Calculated properties

Sn₄GeS₄Se (space group R3m); r2SCAN; cell volume V (hexagonal axes, 30 atoms) 753.2 Å³; volume per atom 25.11 Å³
Bi₄Sb₄Se₆Te₅S (space group Pm); PET-MAD-S 1.6+D3(BJ) (machine-learned potential); cell volume V 602.6 Å³; number of formula units Z 1
NaMoO₂ (space group R3̄m); PBEsol; cell volume V (hexagonal axes, 12 atoms) 122.7 Å³; volume per atom 10.23 Å³
ZrAs4O12 (space group Pbcn); r2SCAN; cell volume V (Z = 4) 1128 Å³
RbCaErBr₆ (space group P3̄1c); r²SCAN+rVV10; cell volume V (Z = 2) 664.7 Å³; volume per atom 36.93 Å³
KRbCdSnCl₆ (space group R3); r²SCAN+rVV10; cell volume V (hexagonal axes) 877.5 Å³; number of formula units Z 3
Rb₂Na₃(N₃)₅ (space group P1̄); r2SCAN; cell volume V (20 atoms) 331.4 Å³
Ni₂Te₃O₈ (space group C2/c); r2SCAN; cell volume V 732.2 Å³; number of atoms in the cell 52
RbYCdCl₆ (space group P3̄1c); r²SCAN+rVV10; cell volume V (Z = 2) 567.5 Å³
Mg₂GeO₄ (space group Cmc2₁); PBEsol; cell volume V 264.5 Å³; number of formula units Z 4; volume per atom 9.447 Å³
Nb8AsP7 (space group Cmm2); HSE12s; cell volume V 504.9 Å³; number of atoms in the cell 32; volume per atom 15.78 Å³
Ba₂Mn₃RuAs₄ (space group C2/m); r2SCAN; cell volume V 902.8 Å³; number of atoms in the cell 40
B3PSb2 (space group I-4m2); PBE; cell volume V 193.3 Å³; number of atoms in the cell 12
CrMoO₅ (space group P4/n); PBE+U; cell volume V 178.1 Å³; number of atoms in the cell 14; volume per atom 12.72 Å³
AgTaS₃ (space group Cmcm); r²SCAN+rVV10; cell volume V (20 atoms) 367.0 Å³
ScB5As6 (space group Amm2); GFN1-xTB (tight binding); cell volume V (Z = 2) 321.9 Å³